First-principles data

At the r2SCAN level, BaCoAgP (P4/nmm) shows a mean Bader basin volume (Ba) of 27.5 Å³, a mean Bader basin volume (Co) of 11.9 Å³, a mean Bader basin volume (Ag) of 26.5 Å³ and a mean Bader basin volume (P) of 21.4 Å³.
According to r²SCANh, Ca3Al2Si3O12 (Ia-3d) has a Debye temperature of 839 K. Experiment gives it a Debye temperature of 819 K (298 K, from elastic constants).
According to HSE06, PrLuSe3 (Cmcm) (remark: 4f levels left out) has a computed least direct gap of 1.57 eV.
At the r²SCAN+rVV10 level, the (110) Re3HSe4 surface (Cmcm) shows a surface energy of 0.37 J/m2.
At the r2SCAN level, the interface between NbPt and amorphous HfO2 (remark: a learned potential made the glass) shows a work function of the parted electrode of 4.02 eV and a unrelaxed work of separation of 2.81 J/m².
At the r2SCAN level, CoCrN2 (I-42d) shows a bulk modulus of 193 GPa.
At the r2SCAN level, Pd2Zn3Si (Fd-3m) shows an elastic constant (C11) of 209 GPa, an elastic constant (C12) of 102 GPa and an elastic constant (C44) of 43.0 GPa.
At the r2SCAN level, Na2Fe2OSe2 (I4/mmm) shows an energy above hull of 59 meV/atom, a cohesive energy of 3.82 eV/atom and a density of 4.51 g/cm³.
According to r²SCAN+U, ZnCoF4 (C2/c) has a Neel temperature of 7.7 K, a mean field temperature of 12 K, a Curie Weiss temperature of -14 K, a magnon bandwidth of 2.3 meV, a fastest magnon speed of 0.89 km/s and a slowest magnon speed of 0.38 km/s.
According to r²SCAN with HSE06 band edges, V_S in MgZnSeS (R3m) (in the growth regime where the defect forms most readily) (remark: further charges may be stable) has a formation energy with Fermi level in mid gap of 2.22 eV.
At the r²SCAN+rVV10 level, Sr2CaUP4 (P2/m) shows a volume of 25.5 Å³/atom.
At the PBEsol level, Pt3Al (Pm-3m) (-1.2% biaxial strain in the (001) plane) shows a lowest optical phonon at the zone centre (negative if imaginary) of 105.2 cm⁻¹.
At the r²SCAN+rVV10 level, KMnCl3 (Pnma) shows a largest atomic moment of 4.38 μB, a magnetisation of 0.00 T and a lead of parallel spins over the best other order of -1 meV per magnetic atom. Measurements on it find an ordered moment of 3.78 μB (β, for Mn, spiral magnetic structure).
At the HSE06 level, a randomly substituted solid solution of Ga1.792Al0.208O3 (R-3c) shows a computed band gap of 4.87 eV.
At the r2SCAN level, Ta2Zn3Al3 (Pmmm) shows a computed band gap with spin-orbit coupling of 0.00 eV.
According to r2SCAN, La2Ti3O9 (P-1) has an elastic constant (C44) of 47.4 GPa, an elastic constant (C55) of 21.8 GPa, an elastic constant (C66) of 50.7 GPa, an elastic constant (C14) of 9.3 GPa, an elastic constant (C15) of 9.5 GPa and an elastic constant (C16) of -1.3 GPa.
At the HSE06 level, the (100) ordered Sr0.5Ca0.5Si2 surface (I-4m2) (10.8 Å thick) shows a computed band gap of 0.00 eV.
According to r2SCAN, Zr5Si4 (P41212) has a density of 5.67 g/cm³, an energy above competing phases of 0 meV/atom, a cohesive energy of 6.19 eV/atom and a states at Fermi level of 0.52 per eV per atom. Experiment gives Zr5Si4 (P41212) a density of 5.682 g/cm³ (X-ray).
According to r²SCAN+rVV10, CuCr2Te4 (Fd-3m) has a field gradient Vzz (Cu) of 0.00 ×10²¹ V/m², a field gradient Vzz (Cr) of 0.00 ×10²¹ V/m², a field gradient Vzz (Te) of 0.67 ×10²¹ V/m² and a field gradient's asymmetry (Te) of 0.00.
At the r2SCAN level, Pd3GaAs (Pmc21) shows a field gradient Vzz (Ga) of 8.92 ×10²¹ V/m², a field gradient's asymmetry (Ga) of 0.33, a quadrupole coupling size (Ga) of 36.9 MHz, a highest NQR line (Ga) of 18.8 MHz, a field gradient Vzz (As) of 9.41 ×10²¹ V/m² and a field gradient's asymmetry (As) of 0.89.
According to HSE06 with spin–orbit coupling, holes in the valence band of BiN2F3 (P21/m) has a Seebeck coefficient at 900 K (doping 1e+18 per cm³) of 788 μV/K, a Seebeck coefficient at 900 K (doping 1e+19 per cm³) of 590 μV/K, a Seebeck coefficient at 900 K (doping 1e+20 per cm³) of 391 μV/K and a Seebeck coefficient at 900 K (doping 1e+21 per cm³) of 190 μV/K.
At the PBEsol level, the (100) Ti4Al surface (Imma) (6.6 Å thick) shows a work function of 4.30 eV.
At the HSE06 level, CaNbNO2 (I4cm) shows a computed band gap of 2.84 eV. Experimentally, CaNbNO2 (Pnma) has an optical gap of 1.9 eV (powder, diffuse reflectance onset).
At the r²SCAN+rVV10 level, K2CeScS4 (P2/m) shows an energy above hull of 35 meV/atom, a cohesive energy of 4.90 eV/atom and a density of 3.20 g/cm³.